HSE06 gives Li₂CuBiS₄ (I-42m) a unit cell volume of 343.5 Å³ and a number of atoms in the cell of 16. PBEsol predicts that Cd₆HgS₆Se (R3m) has a volume of the unit cell (hexagonal axes, 42 atoms) of 1061 Å³. PBEsol gives YGaAl₂N₄ (Pmmm) a cell volume V (Z = 1) of 82.75 Å³. r2SCAN+D4 gives carbon tetrachloride (CCl₄) (I-43m) a cell volume (Z = 2) of 278.3 Å³. PBEsol predicts that Cd5Se4Te (I-4m2) has a unit cell volume of 587.6 Å³, a number of formula units Z of 2 and a volume per atom of 29.38 Å³. PBEsol predicts that Ga₃VO₇ (R3m) has a unit cell volume (hexagonal axes, Z = 3) of 394.5 Å³ and a volume per atom of 11.95 Å³. HSE06 gives TiNbSbO₆ (Cc) a volume of the conventional unit cell (Z = 4) of 443.5 Å³ and a volume per atom of 12.32 Å³. HSE06 gives LaLuO3 (Pnma) a unit cell volume of 293.4 Å³ and a number of atoms in the cell of 20. PBEsol predicts that PtPdSi₂ (Pmn2₁) has a volume of the unit cell (Z = 2) of 117.7 Å³ and a volume per atom of 14.72 Å³. r2SCAN predicts that Zr₂PtSi₂ (P4/mbm) has a volume of the conventional unit cell (Z = 2) of 168.1 Å³. PBEsol predicts that Au₅Ag₄Zn (P4/mmm) has a unit cell volume of 164.8 Å³ and a number of atoms in the cell of 10. r2SCAN+rVV10 gives CsRbTeO3 (P-3m1) a unit cell volume of 282.4 Å³ and a number of atoms in the cell of 12. MACE-MPA-0 (machine-learned potential) gives ZrTaPd₈ (Cmmm) a volume of the conventional unit cell of 324.9 Å³, a number of formula units Z of 2 and a volume per atom of 16.24 Å³. r2SCAN gives NaTl2VO4 (Imm2) a conventional cell volume of 320.8 Å³, a number of formula units Z of 2 and a volume per atom of 20.05 Å³. PBEsol gives Sc₃InGa₄O₁₂ (C2/m) a unit cell volume (40 atoms) of 443.7 Å³ and a volume per atom of 11.09 Å³. r2SCAN+SOC predicts that Ta₂Nb₂Au (C2/m) has a cell volume V of 178.4 Å³ and a number of formula units Z of 2. MACE-MPA-0 (machine-learned potential) gives KAlZr₂O₆ (Fm-3m) a volume of the conventional unit cell of 587.1 Å³ and a number of formula units Z of 4. PBEsol gives Na2MoO4 (C2/m) a cell volume (Z = 4) of 403.5 Å³ and a volume per atom of 14.41 Å³. r2SCAN gives BaLa₂In₂S₇ (Pbam) a conventional cell volume of 597.4 Å³ and a number of formula units Z of 2. HISS gives SrCuGa (P4/nmm) a unit cell volume of 145.1 Å³ and a number of atoms in the cell of 6. r2SCAN+rVV10 gives BiAlO₃ (Cm) a unit cell volume of 116.8 Å³ and a number of formula units Z of 2. optB88-vdW gives HfNbS₄ (P2/m) a cell volume of 125.2 Å³ and a number of formula units Z of 1. r2SCAN gives V2Mn (I4/mmm) a cell volume (6 atoms) of 72.79 Å³. r2SCAN+rVV10 predicts that rock-salt strontium sulfide has a unit cell volume (Z = 4) of 217.8 Å³. r2SCAN gives niobium carbide (NbC) (P-62m) a unit cell volume of 73.28 Å³ and a number of atoms in the cell of 6. r2SCAN+rVV10 predicts that CdSn₂S₃ (Cmcm) has a unit cell volume (24 atoms) of 550.9 Å³ and a volume per atom of 22.95 Å³. rigid-ion Morse (force field) gives orthorhombic barium orthosilicate a cell volume V (28 atoms) of 462.2 Å³. PBE+D3(BJ) predicts that simple cubic antimony has a unit cell volume of 28.67 Å³, a number of atoms in the cell of 1 and a volume per atom of 28.67 Å³. PBEsol predicts that VSnPtTe6 (Cm) has a unit cell volume of 478.5 Å³ and a number of atoms in the cell of 18. r2SCAN predicts that Lu₃O₄ (P-1) has a conventional cell volume of 422.8 Å³, a number of formula units Z of 4 and a volume per atom of 15.10 Å³. PET-OMAD-S (machine-learned potential) predicts that ZrNiGe₂ (Pmn2₁) has a unit cell volume (8 atoms) of 126.3 Å³. r2SCAN predicts that MnRhO₄ (I4₁md) has a unit cell volume of 234.5 Å³, a number of atoms in the cell of 24 and a volume per atom of 9.770 Å³.